{"compound": "AlRhY4", "space_group": "F-43m, cubic", "method": "DFT (r2SCAN)", "formation energy [eV/atom]": -0.53}
{"compound": "Cs2PuO2F4", "space_group": "C2/m", "method": "DFT (r2SCAN)", "formation energy [eV/atom]": -3.11}
{"compound": "Pt5Sc2Si3", "space_group": "Cmc2_1, orthorhombic", "method": "DFT (r2SCAN)", "formation energy [eV/atom]": -1.05}
{"compound": "A15 AlMo3", "space_group": "Pm-3n, cubic", "method": "DFT (r2SCAN)", "formation energy [eV/atom]": -0.26}
{"compound": "In2ZnCu2Se4S", "space_group": "Cm, monoclinic", "method": "PET-OMat-S (machine-learned potential)", "formation energy [eV/atom]": -0.50}
{"compound": "AuYGeS3", "space_group": "Pnma, orthorhombic", "method": "DFT (r2SCAN)", "formation energy [eV/atom]": -1.04}
{"compound": "CaPtSb", "space_group": "P-6m2", "method": "DFT (r2SCAN)", "formation energy [eV/atom]": -1.03}
{"compound": "Ca4Al2(CO3)(OH)12·5H2O", "space_group": "P1, triclinic", "experimental value": "formation enthalpy -8250 kJ/mol for Ca4Al2(CO3)(OH)12(H2O)5 (298 K)", "method": "r2SCAN+rVV10", "formation energy [eV/atom]": -1.77}
{"compound": "V2TaC2", "space_group": "R-3m, rhombohedral", "method": "r2SCAN+rVV10", "remark": "doubtful: it includes the strain energy of another functional's geometry", "formation energy [eV/atom]": -0.63}
{"compound": "Cd3AuSr2", "space_group": "Imm2, orthorhombic", "method": "DFT (PBEsol)", "formation energy [eV/atom]": -0.41}
{"compound": "LiFe5O8", "space_group": "P4332", "method": "r2SCAN+U", "formation energy [eV/atom]": -1.79}
{"compound": "USc3Na3Se8", "space_group": "R-3m, rhombohedral", "method": "r2SCAN+rVV10", "formation energy [eV/atom]": -1.76}
{"compound": "BiCoZr2", "space_group": "P2_1/m, monoclinic", "method": "DFT (r2SCAN)", "formation energy [eV/atom]": -0.34}
{"compound": "CaLaAlS4", "space_group": "P21/m", "method": "DFT (r2SCAN)", "formation energy [eV/atom]": -2.03}
{"compound": "GaCa2N", "space_group": "Cmcm, orthorhombic", "method": "DFT (r2SCAN)", "formation energy [eV/atom]": -0.77}
{"compound": "V2WC3", "space_group": "Amm2, orthorhombic", "method": "DFT (PBEsol)", "formation energy [eV/atom]": -0.16}
{"compound": "HfInCuS3", "space_group": "P2_1/m, monoclinic", "method": "DFT (r2SCAN)", "formation energy [eV/atom]": -1.08}
{"compound": "Cs2PtH6", "space_group": "Fm-3m", "method": "DFT (r2SCAN)", "formation energy [eV/atom]": -0.48}
{"compound": "Nb5BaO13", "space_group": "Pbcm, orthorhombic", "method": "DFT (r2SCAN)", "formation energy [eV/atom]": -2.99}
{"compound": "BiGdSe3", "space_group": "R3m, rhombohedral", "method": "r2SCAN+rVV10", "formation energy [eV/atom]": -1.25}
{"compound": "Ca4SrSi2", "space_group": "I4/mmm, tetragonal", "method": "DFT (r2SCAN)", "formation energy [eV/atom]": -0.45}
{"compound": "Ag2CuAsS4", "space_group": "I-42m", "method": "DFT (LDA)", "formation energy [eV/atom]": -0.15}
{"compound": "Sn2Ge2SeSTe2", "space_group": "Pc, monoclinic", "system": "2/2 SL", "method": "DFT (r2SCAN)", "formation energy [eV/atom]": -0.21}
{"compound": "Pt3Ti2ZrGeSi2", "space_group": "Cm, monoclinic", "method": "optB88-vdW", "remark": "doubtful: it includes the strain energy of another functional's geometry", "formation energy [eV/atom]": -0.91}
{"compound": "Be4LiP3", "space_group": "Cmcm, orthorhombic", "method": "DFT (r2SCAN)", "formation energy [eV/atom]": -0.46}
{"compound": "Ba3P3O10Cl", "space_group": "Pca2_1, orthorhombic", "method": "HSE06+D3", "formation energy [eV/atom]": -2.92}
{"compound": "SrSiO3", "space_group": "Pm-3m", "experimental value": "SrSiO3 (C2/c): formation enthalpy -371.2 kcal/mol, or -3.219 eV/atom (single crystal, 298 K)", "method": "BEEF-vdW", "formation energy [eV/atom]": -2.75}
{"compound": "NpZnBa2S5", "space_group": "Cmc2_1, orthorhombic", "method": "r2SCAN+rVV10", "formation energy [eV/atom]": -1.96}
{"compound": "BiCd2ScO6", "space_group": "R3, rhombohedral", "method": "DFT (r2SCAN)", "formation energy [eV/atom]": -1.82}
{"compound": "Zr0.1Hf0.9O2", "space_group": "P2_1/c, monoclinic", "system": "random mixed crystal", "method": "DFT (r2SCAN)", "formation energy [eV/atom]": -3.80}
{"compound": "Hf6Bi2As", "space_group": "P-62m", "method": "PET-OMat-S (machine-learned potential)", "formation energy [eV/atom]": -0.30}
{"compound": "AlPd6Ti5", "space_group": "Cmmm, orthorhombic", "method": "DFT (r2SCAN)", "formation energy [eV/atom]": -0.60}